Simulation summary

ScAg2Al in Fm-3m; GGA-PBEsol; frequency of the lowest Γ-point optical mode (negative values denote imaginary frequencies) 99.07 cm⁻¹; direction-averaged CLTE at 300 K 14.76 ppm/K; Gruneisen gamma at 300 K 2.063; C_p at 300 K 98.28 J/(mol K); 298.15 K entropy 150.16 J/(mol K)
tantalum diarsenide (TaAs₂) in C2/m; GGA-PBEsol; frequency of the lowest Γ-point optical mode (negative values denote imaginary frequencies) 123.9 cm⁻¹; direction-averaged CLTE at 300 K 6.633 ppm/K; Gruneisen gamma at 300 K 1.324; C_p at 300 K 70.50 J/(mol K); 298.15 K entropy 91.29 J/(mol K)